omega-Zr (P6/mmm) | r2SCAN | formation energy from the elements 0.0 eV/atom
chalcopyrite ZnGeAs₂, biaxially strained by -1.5% in the (110) plane | HSE06@PBE | calculated band gap 1.0 eV; vs measured: unstrained ZnGeAs2 (chalcopyrite, I-42d): band gap 1.15 eV (at Γ)